First-principles data

LaPtCu4 (F-43m, cubic) / r²SCAN / unit-cell volume 366.5 Å³ / number of atoms in the cell 24
ordered Ba0.75Sr0.25O (Cmmm, orthorhombic) / PBEsol+D3 / unit-cell volume (16 atoms) 313.6 Å³
Ga8Ta7MoF48 (P1, triclinic) / r²SCAN / volume of the unit cell (Z = 1) 1019 Å³ / volume per atom 15.92 Å³
La2YGa6 (R-3m, rhombohedral) / SevenNet-0 (machine-learned potential) / cell volume (hexagonal axes, 27 atoms) 624.7 Å³
Pt4AuCu5 (P4/mmm, tetragonal) / PET-OMat-S (machine-learned potential) / cell volume 140.1 Å³ / number of atoms in the cell 10
Ag2HgSiS2Se2 (Fmm2, orthorhombic) / r²SCAN / conventional cell volume 772.1 Å³ / number of atoms in the cell 32 / volume per atom 24.13 Å³
CdHg3SeTe3 (Amm2, orthorhombic) / Stillinger-Weber (force field) / unit cell volume 515.4 Å³ / number of formula units Z 2
MnRu5Ga4 (P4/mmm, tetragonal) / BEEF-vdW / unit cell volume (10 atoms) 138.6 Å³